Computed values

rhombohedral PtSrZn2 (R3m, No. 160) by DFT-PBEsol (remark: doubtful) → Drude plasma energy (along c) 3.473 eV, resistivity times mean free path, ρλ (along c) 21.67 10⁻¹⁶ Ω m²